First-principles data

formula & symmetry & system & functional & result \\
\hline
TiNbSn & Cmcm & - & r²SCAN & resistivity times mean free path along worst axis 43.0 ×10⁻¹⁶ Ω m² \\
plattnerite (lead(IV) oxide) & - & - & HSE06 + spin-orbit coupling & undoped Seebeck coefficient (300 K) -58 μV/K; undoped Seebeck coefficient (600 K) -35 μV/K; undoped Seebeck coefficient (900 K) -30 μV/K \\
Mg3PtIn & C2/m & - & r²SCAN & states at the Fermi level 0.23 per eV per atom \\
TlCr2V3S8 & Cm & - & r²SCAN & hole mass (along b) 1.5 m_e; hole mass (at 27° from [101]) 1.5 m_e; hole mass (at 11° from [10−1]) 2.2 m_e \\
Fm-3m LiH(100) on Aem2 Bi2TeO5(100) & - & - & r2SCAN+rVV10 with HSE06 band edges & valence offset (film less substrate) 1.50 eV; conduction offset (film less substrate) 2.37 eV \\
Mn6InSb & P-6m2 & (10-10) surface & r²SCAN & surface energy 0.88 J/m² \\
parkerite-type Ni3Bi2Se2 & - & V(Bi)[0] (site 1 of 2), 28-atom host supercell & r²SCAN & mean outward shift of the defect site's first shell of neighbours 0.315 Å; largest shift of a host atom 0.617 Å \\
Hf5Ga6 & Cmmm & at the lattice parameters of Ti5Ga6 & GGA-PBEsol & calculated band gap 0.00 eV \\